Simulation summary

| Compound | Symmetry | Case | Functional | Result |
|---|---|---|---|---|
| tetragonal CuAg2PTe4 | No. 82 | at 300 K | r²SCAN+rVV10 | lattice thermal conductivity 0.52 W/(m K); isotopically pure lattice thermal conductivity 0.52 W/(m K); lattice thermal conductivity in 100 nm grains 0.46 W/(m K); lattice thermal diffusivity 0.37 mm²/s; isochoric heat capacity 1.41 MJ/(m³ K); heat capacity weighted anharmonic linewidth percent of frequency 6.8 |
| 18H-SiC | - | at 600 K | DFT (r2SCAN) | lattice thermal conductivity 150 W/(m K); isotopically pure lattice thermal conductivity 150 W/(m K); lattice thermal conductivity in 100 nm grains 61 W/(m K); lattice thermal diffusivity 44 mm²/s; isochoric heat capacity 3.33 MJ/(m³ K); heat capacity weighted anharmonic linewidth percent of frequency 0.37 |
| rhombohedral sodium barium ruthenium oxide (NaBa3RuO6) | No. 167 | at 600 K | DFT (r2SCAN) | lattice thermal conductivity 2.1 W/(m K); isotopically pure lattice thermal conductivity 2.1 W/(m K); lattice thermal conductivity in 100 nm grains 1.7 W/(m K); lattice thermal diffusivity 0.87 mm²/s; isochoric heat capacity 2.47 MJ/(m³ K); heat capacity weighted anharmonic linewidth percent of frequency 4.9 |
| β-Si3N4 | No. 176 | at 600 K | DFT (r2SCAN) | lattice thermal conductivity (a) 54 W/(m K); lattice thermal conductivity (b) 54 W/(m K); lattice thermal conductivity (c) 130 W/(m K) |